crystal  symmetry  functional  result
BaCeCuSeS2  Cmcm  r²SCAN+rVV10  unit cell volume (Z = 4) 617.8 Å³; volume per atom 25.74 Å³
Li2ThO3  C2/c  r2SCAN  unit cell volume 341.5 Å³; number of atoms in the cell 24
Rb2SnZn2Te4  C2/m  HSEsol  unit cell volume (Z = 2) 598.2 Å³
Pb3GeO5  P2_1  HSE06  unit cell volume 322.6 Å³; number of atoms in the cell 18; volume per atom 17.92 Å³
Hf2PtSe6  P-3m1  HSE06+D3(BJ)  unit cell volume 201.9 Å³; number of formula units Z 1
Tl2Ga2SSe3  P3m1  r²SCAN+D3(BJ)  unit cell volume 215.9 Å³; number of formula units Z 1; volume per atom 26.99 Å³
Ru5Si3  P4/mmm  r2SCAN  unit cell volume 101.8 Å³; number of formula units Z 1; volume per atom 12.72 Å³
AmSn3I8  P3m1  r²SCAN+rVV10  unit cell volume 493.2 Å³; number of formula units Z 1
Li2CaAsP  I4mm  PBEsol  unit cell volume 178.8 Å³; number of formula units Z 2
wurtzite GaN  P6_3mc  SevenNet-0 (machine-learned potential)  unit cell volume 46.99 Å³; number of atoms in the cell 4
GaSBr  P3m1  HSE06+D3  unit cell volume 73.17 Å³; number of formula units Z 1
PbZrO3  I4/m  PBE  unit cell volume 720.6 Å³; number of atoms in the cell 40
TlHS  P2_1  HSE06+D3  unit cell volume 256.7 Å³; number of formula units Z 4
BaBeSbH  P3m1  PBEsol  unit cell volume 81.97 Å³; number of formula units Z 1
ThMn2Si2  I4/mmm  PBE  unit cell volume (10 atoms) 165.2 Å³
SiP  I4mm  PBEsol  unit cell volume 62.63 Å³; number of formula units Z 2; volume per atom 15.66 Å³
Nb3Ru  Fm-3m  HSE06  unit cell volume (16 atoms) 262.0 Å³
BaAg2SiSeS3  P1  r2SCAN  unit cell volume (Z = 1) 192.2 Å³
CdSeO3  Pnma  PET-OMAD-S (machine-learned potential)  unit cell volume 269.3 Å³; number of atoms in the cell 20
Pd5In  Cmmm  PET-OMat-S (machine-learned potential)  unit cell volume (Z = 2) 192.5 Å³
La3P2Se  C2/m  vdW-DF3-opt2  unit cell volume (Z = 2) 329.2 Å³
CaLaNi4  F-43m  r2SCAN  unit cell volume (Z = 4) 374.4 Å³; volume per atom 15.60 Å³
Zr4FeNiSb2  Pm  HSE06  unit cell volume (Z = 1) 157.4 Å³
Sc5Ga2Sb2  Cmce  r2SCAN  unit cell volume (36 atoms) 799.9 Å³
Bi2CoO5  P2_1/c  r²SCAN+U+rVV10  unit cell volume (64 atoms) 831.4 Å³; volume per atom 12.99 Å³
BeHg3Te4  Amm2  mBEEF  unit cell volume 501.7 Å³; number of atoms in the cell 16
Ga4AlInN6  Cmmm  r2SCAN  unit cell volume (24 atoms) 235.8 Å³
Mo5RuCuAl  Pmm2  PBEsol  unit cell volume (8 atoms) 115.0 Å³
AuAlF8  P-1  r²SCAN+rVV10  unit cell volume (20 atoms) 249.4 Å³
Y6Cu4AgAu  I4/mmm  r²SCAN+SOC  unit cell volume (24 atoms) 518.5 Å³
InSH  P-6m2  PBEsol  unit cell volume (3 atoms) 42.90 Å³
C3H4F3NO  P2_1/c  r²SCAN+rVV10  unit cell volume (48 atoms) 471.4 Å³; volume per atom 9.820 Å³